According to HSE, Ti$_3$Ir$_2$Pt (#123) (+2.4% biaxial strain in (001), no Poisson relaxation) has a calculated band gap of 0.00 eV.
According to r²SCAN, La$_3$Ga$_2$ (#15) has a bulk modulus of 49 GPa.
According to r²SCAN, AgCu2SiF8 (P-1) (remark: may be too low, without LO-TO splitting) has a highest phonon frequency of 743 cm-1.
According to r²SCAN, a neutral vacancy on the P sublattice (V$_{P}$) in La$_6$Mg$_{23}$P (#225) (in the phosphorus-rich limit) has a unrelaxed formation energy of 4.28 eV.
At the HSE level, the (010) surface of GaAl4P4As (Cm) (5.8 Å film) shows a surface electron affinity of 4.91 eV.
At the rev-vdW-DF2 level, germanium dibromide (#164) shows a calculated band gap of 2.09 eV.
At the r²SCAN level, Mg$_8$Ir$_2$Sn (#71) shows a colour CIELAB (L*) of 79, a colour CIELAB (a*) of 0.00, a colour CIELAB (b*) of -3 and a colour CIELAB (C*) of 3.
At the r²SCAN level, Ba$_6$O$_5$Se (#12) shows a volume of 23.8 Å³/atom.
According to r2SCAN+rVV10, Na$_2$MgSn$_2$Se$_6$ (#12) has a nearest neighbours (Sn–Se) of 2.68 Å, a nearest neighbours (Mg–Se) of 2.74 Å and a nearest neighbours (Na–Se) of 2.95 Å.
At the r2SCAN+rVV10 with HSE06 band edges level, a substitutional Tm impurity at the Cu site in P-copper(I) tetrathiomolybdate (remark: further charges may be stable) shows a zero phonon line (electron capture at charge +2) of 1.17 eV, a relaxation energy (electron capture at charge +2) of 0.13 eV, a mean phonon energy (electron capture at charge +2) of 31 meV, a lower bound on the Huang Rhys factor (electron capture at charge +2) of 4.0, a classical barrier to nonradiative capture (electron capture at charge +2) of 2.18 eV and an emission peak if radiative (electron capture at charge +2) of 1.05 eV.
According to r2SCAN shifted to the HSE06 gap, EuP5O14 (No. 14) has a refractive index at 589 nm (at 24° from c) of 1.59, a refractive index at 589 nm (along b) of 1.60 and a refractive index at 589 nm (at 23° from a) of 1.61.
According to r2SCAN+rVV10 shifted to the HSE06 gap, SrPmAgTe$_3$ (#11) has a refractive index at long wavelengths of 2.81, an electronic permittivity of 7.88, a refractive index at 589 nm of 3.26, a birefringence at long wavelengths of 0.051, a birefringence at 589 nm of 0.197 and an onset of direct absorption at 1 per μm of 1.74 eV.
According to r²SCAN, Sr$_3$Al$_8$ (#71) has a shear modulus of 32 GPa and a Young's modulus of 78 GPa.
At the LDA level, a neutral Ta interstitial in Hf2Ta2Se7Te (Pm) (24-atom cell, from the pure elements) (remark: doubtful: it includes the strain energy of another functional's geometry) shows a formation energy of -0.40 eV.
According to HSE06 with r2SCAN's spin-orbit shift, a LaOCl/MoO$_3$ van der Waals heterostructure has a calculated lower sheet's gap of 3.04 eV and a calculated upper sheet's gap of 5.90 eV.
According to r²SCAN, a neutral vacancy on the Zr sublattice (V$_{Zr}$) in calcium zirconium oxide (#161) (in the zirconium-rich limit) has a formation energy of 15.67 eV.